Zr4Ti4SiGe3 (I4mm) / N12-SX / near-Fermi-level density of states (DOS, window half-width ≈ 0.4 eV): 0.536 states/eV per atom
CaAgAsO4 (Cmcm) / r²SCAN shifted to the HSE06 gap / E_onset (direct absorption, α = 1/μm): 4.26 eV / calculated optical absorption onset relative to Eg: 1.14 eV / E_onset (direct absorption, α = 10/μm): 5.43 eV / direct absorption coefficient at 589 nm: 0.00 per μm / theoretical maximum power conversion efficiency of a 0.5 μm thick solar cell from direct absorption: 0.0 %
rhombohedral Bi2Se3 (R-3m) / G0W0 from HSE06 with spin-orbit coupling / E_inv (G0W0, negative for inverted bands): 0.24 eV / energy margin of the topological classification (G0W0): 0.24 eV
Sn3IrS8 (R-3m) / r²SCAN+rVV10 / occupation n_5s per Sn atom: 1.2 / band center ε_5s − EF of occupied Sn states: -7.62 eV / occupation n_5p per Sn atom: 2.0 / occupation n_5d per Ir atom: 7.4 / band center ε_5d − EF of occupied Ir states: -2.65 eV / occupation n_3p per S atom: 4.5
Ac3CuGa2O9 (P-3m1) / DFT (r2SCAN) / cell volume per atom: 12.2 Å3/atom
SrAg2Te2 (P-3m1) / HSE06+SOC / Seebeck tensor component Saa at 900 K without doping: -435 μV/K / Sc (undoped, 900 K): -472 μV/K
BaAg2HfSe3S (P1) / DFT (r2SCAN) / softest optical mode frequency at q = 0 (negative if unstable): 22.44 cm^-1 / mean electronic dielectric constant ε∞: 6.327 / long-wavelength index of refraction (isotropic average): 2.515
LaPdSb2 (P4/nmm) / rev-vdW-DF2 / cell volume per atom: 25.5 Å3/atom
(110)-oriented V6CoGa surface (Pm-3), CoGa-terminated, with 2 V beneath and, on the other side, terminated by 2 V, with 2 V and 2 V beneath / DFT (r2SCAN) / averaged surface energy E_surf: 3.00 J/m² / average tensile surface stress (τ11 + τ22)/2: 2.7 N/m
TlHoS2 (R-3m), electrons / hybrid DFT (HSE06) / largest ratio of power factor to scattering time at 300 K: 14 ×10¹⁰ W/(m K² s) / largest ratio of power factor to scattering time at 600 K: 38 ×10¹⁰ W/(m K² s) / largest ratio of power factor to scattering time at 900 K: 72 ×10¹⁰ W/(m K² s)
HfZrO4 (Pc), Al on Zr's site next to Al on Zr's site, an ordered alloy / DFT (r2SCAN) (remark: the host may rearrange around Al_Zr–Al_Zr(0)) / (0/2-) thermodynamic transition level above the valence band edge: 0.77 eV
CaBPO5 (P3121), electrons / HSE06+SOC / Seebeck coefficient at 300 K and a carrier concentration of 1e+18 cm⁻³: -408 μV/K / Seebeck coefficient at 300 K and a carrier concentration of 1e+19 cm⁻³: -217 μV/K / Seebeck coefficient at 300 K and a carrier concentration of 1e+20 cm⁻³: -69 μV/K
Rb2CuBr7 (I4/mmm) / r²SCAN+rVV10 / hole effective mass in the ab plane: 0.81 m_e / hole effective mass along c: 12 m_e
ScPt2Zn (I4/mmm), [100] axis strained uniaxially by -2.25% / hybrid DFT (HSE06) / softest optical mode frequency at q = 0 (negative if unstable): 102.6 cm^-1
NiCrTeO6 (P-31c) / r²SCAN+U / bandgap calculated with spin–orbit coupling (SOC): 0.00 eV
C12H22CoO6 (P-1) / r²SCAN+rVV10 / E above hull: 140 meV atom⁻¹ / cohesion energy: 4.46 eV/atom / ρ: 1.53 g/cm³
orthorhombic HfSi(110)/hexagonal MoTe2(0001) stack / r²SCAN+rVV10 / shortest nearest-neighbour distance across the interface: 2.88 Å / interfacial dipole: -0.40 eV
Y3Ru2Rh (Cmmm) / DFT (r2SCAN) / product of resistivity and electron mean free path along the least favourable axis: 11.6 ×10⁻¹⁶ Ω m²
CsOH·2H2O (Pca21), point defect V_O, 4a position (0.2, 0.19, 0.69), optimal growth conditions for forming this defect / r²SCAN with HSE06 band edges (remark: further charges may be stable) / defect formation energy at mid-gap: 0.94 eV
Mn6C2N (P-31m) / DFT (r2SCAN) / occupation n_3d per Mn atom: 5.6 / band center ε_3d − EF of occupied Mn states: -2.46 eV / occupation n_2p per C atom: 3.4 / band center ε_2p − EF of occupied C states: -5.14 eV / occupation n_2p per N atom: 4.2 / band center ε_2p − EF of occupied N states: -6.42 eV
AgCuOS (P21/m) / DFT (r2SCAN) / C44: 5.7 GPa / C55: 10.4 GPa / C66: 59.8 GPa / C15: -0.1 GPa / C25: 0.2 GPa / C35: -0.1 GPa
Rb2NaCeCl6 (Fm-3m) / r²SCAN+U / spontaneous magnetization: 0.036 T
SrGdAgTe3 (Cmcm) / r²SCAN+rVV10 / E above hull: 0.0 meV atom⁻¹ / cohesion energy: 4.23 eV/atom / ρ: 6.59 g/cm³ / spin-orbit-corrected formation energy per atom: -1.402 eV/atom
CeCuOS (P4/nmm) / DFT (r2SCAN) / elastic shear modulus: 42.1 GPa / Young's modulus: 109 GPa / negative ratio of transverse to axial strain: 0.29 / ρ: 6.36 g/cm³ / modulus of hydrostatic compression: 87.0 GPa / AU: 0.27